DFT results

DFT (r2SCAN) gives ScSe2 (C2/m) (at 300 K) a median mean free path of heat carriers of 29 nm, a median v_g of heat-carrying phonons of 2.5 km/s and a median lifetime of heat-carrying phonons of 10 ps.
DFT (r2SCAN) gives hexagonal close-packed Ru (evaluated at temperature T = 300 K) a median mean free path of heat carriers of 51 nm, a median v_g of heat-carrying phonons of 2.7 km/s and a median lifetime of heat-carrying phonons of 18 ps.
r2SCAN+U gives CaCrP₂O₇ (P-1) (evaluated at temperature T = 600 K) a median mean free path of heat carriers of 1.6 nm, a median v_g of heat-carrying phonons of 2.7 km/s and a median lifetime of heat-carrying phonons of 0.61 ps.
DFT (r2SCAN) predicts that RbLaO2 (R-3m) (at 600 K) has a median mean free path of heat carriers of 4.3 nm, a median v_g of heat-carrying phonons of 2.4 km/s and a median lifetime of heat-carrying phonons of 2.2 ps.